Calculated properties

We ran r²SCAN on SrPtO₃ [P6₃mc] and found that its density of states effective mass for electrons is 8.7 m0, its effective density of states at the conduction band edge at 300 K is 6.5e+20 cm^-3, its gap to the next-higher conduction band is 0.00 eV, its effective mass (holes) is 2.4 m0, its DOS effective mass m*_DOS (holes) is 5.2 m0 and its effective density of states at the valence band edge at 300 K is 3e+20 cm^-3.
When Ca₈AuSb₅ [I-4] is calculated with r2SCAN+rVV10, the density of states effective mass for electrons is 5.4 m0, the effective density of states at the conduction band edge at 300 K is 3.2e+20 cm^-3, the gap to the next-higher conduction band is 0.16 eV, the effective mass (holes) is 0.89 m0, the DOS effective mass m*_DOS (holes) is 2.1 m0 and the effective density of states at the valence band edge at 300 K is 7.7e+19 cm^-3.
We ran r²SCAN on PaMo₂O₈ [Cm] and found that its density of states effective mass for electrons is 3.9 m0, its effective density of states at the conduction band edge at 300 K is 1.9e+20 cm^-3, its splitting between the lowest CB and the next like-spin CB is 0.07 eV, its separation between Ec↑ and Ec↓ is 0.06 eV, its effective mass (holes) is 9.2 m0 and its DOS effective mass m*_DOS (holes) is 10 m0.
When Cs₂KAsCl₆ [Fm-3m] is calculated with r2SCAN+rVV10, the density of states effective mass for electrons is 1.8 m0, the effective density of states at the conduction band edge at 300 K is 6.2e+19 cm^-3, the gap to the next-higher conduction band is 0.42 eV, the effective mass (holes) is 2.9 m0, the DOS effective mass m*_DOS (holes) is 7.2 m0 and the effective density of states at the valence band edge at 300 K is 4.9e+20 cm^-3.
We ran r2SCAN+rVV10 on C₁₁H₈Cl₂N₂OS [P-1] and found that its density of states effective mass for electrons is 9.2 m0, its effective density of states at the conduction band edge at 300 K is 7e+20 cm^-3, its gap to the next-higher conduction band is 0.04 eV, its effective mass (holes) is 16 m0, its DOS effective mass m*_DOS (holes) is 9.1 m0 and its effective density of states at the valence band edge at 300 K is 6.9e+20 cm^-3.
When AgPdZr2F11 [C2/m] is calculated with r²SCAN, the density of states effective mass for electrons is 27 m0, the effective density of states at the conduction band edge at 300 K is 3.5e+21 cm^-3, the splitting between the lowest CB and the next like-spin CB is 0.00 eV, the effective mass (holes) is 7.5 m0, the DOS effective mass m*_DOS (holes) is 17 m0 and the effective density of states at the valence band edge at 300 K is 1.7e+21 cm^-3.
We ran r2SCAN+rVV10 on RbInThBr₆ [P-31c] and found that its density of states effective mass for electrons is 24 m0, its effective density of states at the conduction band edge at 300 K is 3e+21 cm^-3, its gap to the next-higher conduction band is 0.00 eV, its effective mass (holes) is 33 m0, its DOS effective mass m*_DOS (holes) is 24 m0 and its effective density of states at the valence band edge at 300 K is 2.9e+21 cm^-3.
When NaNb₂O₄(PO₄) [P2₁2₁2₁] is calculated with r²SCAN, the density of states effective mass for electrons is 3.2 m0, the effective density of states at the conduction band edge at 300 K is 1.4e+20 cm^-3, the gap to the next-higher conduction band is 0.00 eV, the effective mass (holes) is 5.9 m0, the DOS effective mass m*_DOS (holes) is 6.9 m0 and the effective density of states at the valence band edge at 300 K is 4.6e+20 cm^-3.
We ran r²SCAN on Mg₂CdP₂ [P3m1] and found that its density of states effective mass for electrons is 0.96 m0, its effective density of states at the conduction band edge at 300 K is 2.4e+19 cm^-3, its gap to the next-higher conduction band is 0.88 eV, its effective mass (holes) is 0.44 m0, its DOS effective mass m*_DOS (holes) is 0.89 m0 and its effective density of states at the valence band edge at 300 K is 2.1e+19 cm^-3.
When Ag₂CuAsS₄ [I-4] is calculated with r²SCAN, the density of states effective mass for electrons is 0.14 m0, the effective density of states at the conduction band edge at 300 K is 1.3e+18 cm^-3, the gap to the next-higher conduction band is 1.59 eV, the effective mass (holes) is 0.94 m0, the DOS effective mass m*_DOS (holes) is 3.5 m0 and the effective density of states at the valence band edge at 300 K is 1.7e+20 cm^-3.
We ran r²SCAN on KCu₂InF₈ [I422] and found that its density of states effective mass for electrons is 37 m0, its effective density of states at the conduction band edge at 300 K is 5.7e+21 cm^-3, its splitting between the lowest CB and the next like-spin CB is 0.00 eV, its DOS effective mass m*_DOS (holes) is 35 m0, its effective density of states at the valence band edge at 300 K is 5.2e+21 cm^-3 and its energy separation to the next valence band of the same spin is 0.00 eV.
When MgAs₂ [P2₁/c] is calculated with r2SCAN+rVV10, the density of states effective mass for electrons is 0.26 m0, the effective density of states at the conduction band edge at 300 K is 3.3e+18 cm^-3, the gap to the next-higher conduction band is 0.49 eV, the effective mass (holes) is 0.77 m0, the DOS effective mass m*_DOS (holes) is 3.7 m0 and the effective density of states at the valence band edge at 300 K is 1.8e+20 cm^-3.
We ran r²SCAN on Zr₂Ir₂BiSb [Pm] and found that its density of states effective mass for electrons is 0.22 m0, its effective density of states at the conduction band edge at 300 K is 2.6e+18 cm^-3, its gap to the next-higher conduction band is 0.37 eV, its effective mass (holes) is 0.59 m0, its DOS effective mass m*_DOS (holes) is 1.7 m0 and its effective density of states at the valence band edge at 300 K is 5.4e+19 cm^-3.
We ran r²SCAN on DyTiO₃Cl [C2/m] and found that its density of states effective mass for electrons is 8.2 m0, its effective density of states at the conduction band edge at 300 K is 5.8e+20 cm^-3 and its gap to the next-higher conduction band is 0.25 eV.
We ran r2SCAN+rVV10 on Ba₅Sb₂OSe [P4/mmm] and found that its density of states effective mass for electrons is 0.34 m0, its effective density of states at the conduction band edge at 300 K is 4.9e+18 cm^-3, its gap to the next-higher conduction band is 0.28 eV, its effective mass (holes) is 0.36 m0, its DOS effective mass m*_DOS (holes) is 0.88 m0 and its effective density of states at the valence band edge at 300 K is 2.1e+19 cm^-3.
When KZnSF [P6₃mc] is calculated with r²SCAN, the density of states effective mass for electrons is 0.33 m0, the effective density of states at the conduction band edge at 300 K is 4.7e+18 cm^-3, the gap to the next-higher conduction band is 0.32 eV, the effective mass (holes) is 0.91 m0, the DOS effective mass m*_DOS (holes) is 3.1 m0 and the effective density of states at the valence band edge at 300 K is 1.4e+20 cm^-3.